Task: estimate the r²SCAN result for Mn3RhIr12 (P4/mmm).
Answer: DOS at E_F with SOC 0.87 per eV per atom and cohesive energy E_c including the spin-orbit interaction 5.91 eV atom⁻¹

Task: estimate the r²SCAN result for BiPt9Mg2 (P4/mmm, tetragonal).
Answer: DOS at E_F with SOC 0.64 per eV per atom

Task: estimate the r²SCAN result for BaPdPt2 (R-3m).
Answer: DOS at E_F with SOC 0.62 per eV per atom

Task: estimate the r²SCAN+rVV10 result for ThGeTe (I4/mmm).
Answer: DOS at E_F with SOC 0.20 per eV per atom

Q: What does r²SCAN give for Sc8P3Te4Se (R-3m, rhombohedral)?
A: The DOS at E_F with SOC is 0.42 per eV per atom.

Q: What does r²SCAN give for IrPt3Zn4 (P4/mmm)?
A: The DOS at E_F with SOC is 0.34 per eV per atom and the cohesive energy E_c including the spin-orbit interaction is 3.94 eV atom⁻¹.

Q: What does r²SCAN+rVV10 give for MgTi4Te8 (R-3m)?
A: The DOS at E_F with SOC is 0.53 per eV per atom.

Task: estimate the r²SCAN result for TiTe (P-6m2, hexagonal).
Answer: DOS at E_F with SOC 0.25 per eV per atom

Task: estimate the r²SCAN result for Pa2H2SeS (P-3m1).
Answer: DOS at E_F with SOC 0.84 per eV per atom

Q: What does r²SCAN give for V2SnO6 (C2/m, monoclinic)?
A: The DOS at E_F with SOC is 0.19 per eV per atom.

Q: What does r²SCAN+rVV10 give for Y4SbTe3 (Cmmm)?
A: The DOS at E_F with SOC is 0.49 per eV per atom.

Q: What does r²SCAN give for TaMnNi4 (F-43m)?
A: The DOS at E_F with SOC is 0.57 per eV per atom and the cohesive energy E_c including the spin-orbit interaction is 5.10 eV atom⁻¹.

Q: What does r²SCAN+rVV10 give for Sr2YPd3Sb4 (P-4m2)?
A: The DOS at E_F with SOC is 0.48 per eV per atom.

Task: estimate the r²SCAN result for Rh12Y2Sb7 (P-3, trigonal).
Answer: DOS at E_F with SOC 0.73 per eV per atom

Task: estimate the r²SCAN result for ordered Hf0.75Ti0.25 (Pmm2, orthorhombic).
Answer: DOS at E_F with SOC 0.71 per eV per atom and cohesive energy E_c including the spin-orbit interaction 5.64 eV atom⁻¹

Task: estimate the r²SCAN result for Zr6IrBi2 (P-62m).
Answer: DOS at E_F with SOC 0.61 per eV per atom